Crystal & Symmetry & Functional & Depth of the other spin channel's band edge below the valence band maximum [eV] & Opposite-spin CBM relative to the overall CBM [eV] \\
\hline
ZnVTeO₆ & C2/c & r2SCAN & 1.51 & 0.38 \\
Sr2MnAsO6 & I4/m & r2SCAN+U & 0.57 & 1.40 \\
LiCu(SO4)(OH) & P21/m & r2SCAN+U & 0.04 & 3.03 \\
lithium vanadium pyrophosphate & P2₁ & r2SCAN+U & 1.70 & 1.28 \\
Mg30MnVO32 & P4/mmm & r2SCAN+U & 1.15 & 0.04 \\
K3RuO5 & P3121 & r2SCAN & 0.04 & 0.00 \\
double perovskite lanthanum nickel manganite & P2₁/c & r2SCAN+U & 0.59 & 1.04 \\
NH4VP2O7 & P21/c & r2SCAN+U & 1.70 & 1.28 \\
Li₃MgNi₃O₈ & P1 & r2SCAN+U & 0.46 & 0.31 \\
MnSiF₆·6H₂O & P-3 & r2SCAN+U+rVV10 & 2.22 & 0.17 \\
C₁₁H₁₆Cl₃N₃OV & P2₁ & r2SCAN+rVV10 & 1.09 & 0.36 \\
Mn₂NbV₃O₁₂ & C2/m & r2SCAN+U & 1.76 & 0.22 \\
Na₂Cr₂TaSe₆ & C2/m & r2SCAN & 0.88 & 0.07 \\
KCoTeO₆ & P312 & r2SCAN+U & 0.37 & 0.42 \\
K₂CuMnS₄ & Fddd & r2SCAN & 0.18 & 1.00 \\
Na₃MnCl₆ & P2₁/c & r2SCAN+U & 0.51 & 2.61 \\
Cs2CrBr2Cl2 & Cmce & r2SCAN+U+rVV10 & 1.83 & 2.02 \\
Bi2O3(SeO4) & P1 & r2SCAN & 0.01 & 0.04 \\
FrAmNb₂O₇ & Pmc2₁ & r2SCAN & 2.00 & 0.51 \\